DFT results

1. Mg₃AsP (Cmme, No. 67): SevenNet-0 (machine-learned potential) unit cell volume (20 atoms) 461.5 Å³
2. TaVO₅ (P2/m, No. 10): DFT (PBE) unit cell volume (14 atoms) 221.7 Å³
3. RuO4 (C2/c): PET-MAD-S 1.6+D3(BJ) (machine-learned potential) unit cell volume (Z = 4) 303.6 Å³
4. Y2MnCo2 (Cmce): DFT (r2SCAN) unit cell volume 381.2 Å³, number of formula units Z 4
5. ScO2 (C2/m): DFT (PBEsol) unit cell volume 124.6 Å³, number of atoms in the cell 12
6. Re₃NbS₅Se₃ (P3m1, No. 156): optB88-vdW unit cell volume 238.1 Å³, number of formula units Z 1
7. BeLi2Cl4 (I-42m): DFT (PBEsol) unit cell volume 300.1 Å³, number of formula units Z 2, volume per atom 21.43 Å³
8. Ti₅WRu₆ (Immm, No. 71): DFT (PBEsol) unit cell volume 341.1 Å³, number of atoms in the cell 24